First-principles data

At the PBEsol on HSE06 bands + SOC level, InAlP<sub>2</sub> in P-4m2 (+0.8% uniaxial strain parallel to [110]) shows a hole mobility μ<sub>h</sub> at 300 K (averaged over directions) of 212.0 cm² V⁻¹ s⁻¹, a 300 K mobility of holes in the loading direction of 192.2 cm² V⁻¹ s⁻¹ and a 300 K mobility of holes averaged over directions perpendicular to the stress of 221.9 cm² V⁻¹ s⁻¹.